Computed values

With PBE, we obtain for ZnCd (Fd-3m, no. 227) a density of states within about 0.2 eV of the Fermi level of 0.356 states/eV per atom and a mean Fermi velocity of 16.00 10⁵ m/s.
Calculations on Zr2HfN3 (Immm) with PBEsol yield a density of states within about 0.2 eV of the Fermi level of 0.316 states/eV per atom.
With LDA, we obtain for CdO (Fm-3m, no. 225) (remark: doubtful) a density of states within about 0.2 eV of the Fermi level of 0.045 states/eV per atom.
Calculations on HfZr2CN2 (I4/mmm, no. 139) (using the Ti2HfCN2 cell parameters) with PBE yield a density of states within about 0.2 eV of the Fermi level of 0.228 states/eV per atom.
With PBE+rVV10L, we obtain for Sc2AgNaTe2Se2 (P4/mmm, no. 123) (sheared by +5.4% between the [110] and [001] axes) a density of states within about 0.2 eV of the Fermi level of 0.265 states/eV per atom, an energy relative to the unstrained cell of 4.106 meV/atom and a shear stress of 1.020 GPa.
With rSCAN, we obtain for L12 Ga3Sc (Pm-3m, no. 221) a density of states within about 0.2 eV of the Fermi level of 0.416 states/eV per atom.
Calculations on NbHfC2 (I41/amd, no. 141) (using the HfZrC2 cell parameters) with LDA yield a density of states within about 0.2 eV of the Fermi level of 0.295 states/eV per atom.
Calculations on NbVCN (P3m1, no. 156) with PW91 yield a density of states within about 0.2 eV of the Fermi level of 0.505 states/eV per atom and a mean Fermi velocity of 3.562 10⁵ m/s.
Calculations on hexagonal close-packed Lu (-1% uniaxial strain parallel to [0001]) with PBE+SOC yield a density of states within about 0.2 eV of the Fermi level of 1.563 states/eV per atom and a mean Fermi velocity of 3.280 10⁵ m/s.
With PBE, we obtain for alpha-Pd3Nb (-1.2% isotropic strain within the (100) plane) a density of states within about 0.2 eV of the Fermi level of 0.481 states/eV per atom, a mean Fermi velocity of 4.497 10⁵ m/s, an energy relative to the unstrained cell of 3.363 meV/atom and a mean in-plane stress, positive in tension of -3.046 GPa.
With PBE, we obtain for a FeB-type TiSi(001) slab (Pnma, no. 62) (d_slab = 7.4 Å) a density of states within about 0.2 eV of the Fermi level of 1.007 states/eV per atom.
With optB86b-vdW, we obtain for MoRu (R-3m, no. 166) (using the RuRh cell parameters) a density of states within about 0.2 eV of the Fermi level of 0.955 states/eV per atom and a mean Fermi velocity of 6.077 10⁵ m/s.